DFT results

WV₂ in C2/m
functional: vdW-DF3-opt2
unit cell volume (12 atoms): 167.9 Å³
volume per atom: 13.99 Å³

alpha-Zn3P2 in P42/nmc
functional: r²SCAN+rVV10
unit cell volume: 722.0 Å³
number of atoms in the cell: 40

SnSiO₃ in R-3
functional: HSE06+D3
unit cell volume (hexagonal axes, 30 atoms): 385.5 Å³
volume per atom: 12.85 Å³

face-centered cubic rhodium
functional: rSCAN
unit cell volume (4 atoms): 55.45 Å³
volume per atom: 13.86 Å³

GaSr₂Te₄ in P2₁/m
functional: GGA-PBEsol
unit cell volume: 450.8 Å³
number of atoms in the cell: 14
volume per atom: 32.20 Å³

Cu₂Lu₂S₅ in P4₂/m
functional: r²SCAN
unit cell volume: 349.8 Å³
number of atoms in the cell: 18
volume per atom: 19.43 Å³

stannite SnCu₂BeSe₄ in I-42m
functional: PBE0-1/3
remark: doubtful: the cell isn't fully relaxed
unit cell volume (Z = 2): 343.5 Å³

Ta3Sn in Pm-3n
functional: r²SCAN-L
unit cell volume (Z = 2): 149.7 Å³